Calculations on La4Ga2O in I4/mmm with DFT-PBEsol yield an elastic stiffness constant C<sub>33</sub> of 75.73 GPa, an elastic stiffness constant C<sub>44</sub> of 9.06 GPa, a ν<sub>H</sub> of 0.354, a speed of sound (longitudinal, polycrystalline) of 3.705 km s⁻¹, a transverse elastic wave velocity in the polycrystal of 1.761 km s⁻¹ and a Θ<sub>D</sub> (elastic) of 197.9 K.